Task: estimate the r²SCAN+U result for CuCoAlO4 in P4122 (at a temperature of 300 K).
Answer: cubic forces at classical thermal displacements percent of harmonic 15, four phonon percent of heat carrying phonons scattering 2 and tunnelling percent of conductivity 2

Q: What does r²SCAN+rVV10 give for FeZr6Cl14 in Cmce (at a temperature of 300 K)?
A: The cubic forces at classical thermal displacements percent of harmonic is 17, the four phonon percent of heat carrying phonons scattering is 11 and the tunnelling percent of conductivity is 10.